Computed values

KNaSmTaO5 in P4/nmm by r²SCAN shifted to the HSE06 gap -> refractive index n (λ → ∞) 1.83, optical dielectric constant 3.34, refractive index at a wavelength of 589 nm 1.85, static electronic birefringence 0.008, birefringence Δn at 589 nm 0.010, constringence 44